According to RPBE, the SrLa2Y5NiBi6S2 (10-116) surface (space group R3m, no. 160) has a DFT-RPBE adsorption energy E_ads of H of -0.14 eV. At the DFT (PBEsol) level, ZrTiMoO6 (space group Cm) shows a maximum spin magnetic moment on a single atom of 1.406 Bohr magnetons. At the r2SCAN meta-GGA level, lanthanum zinc titanate (space group P21/c, no. 14) (at 300 K) shows a phonon thermal conductivity of 3.2 W/mK, a κ_lat without phonon-isotope scattering of 3.2 W/mK, a lattice thermal conductivity at a crystallite size of 100 nm of 2.3 W/mK, a lattice thermal diffusivity α_L of 1.2 mm²/s, a volumetric heat capacity at constant volume of 2.74 MJ/(m³ K) and a heat-capacity-weighted phonon–phonon linewidth in per cent of frequency of 3.8. At the DD-RSH-CAM level, an O monovacancy in tritin tetroxide (space group P42/mbc, no. 135) (site 8g at 0.33 0.83 0.25) shows an E(+2/+1) - E_VBM of 0.88 eV, an E_CBM - E(+2/+1) of 2.03 eV, an E(+1/0) - E_VBM of 1.09 eV, a donor ionization energy (+1/0) of 1.82 eV, an acceptor ionization energy (0/−1) of 2.34 eV and an E_CBM - E(0/−1) of 0.58 eV.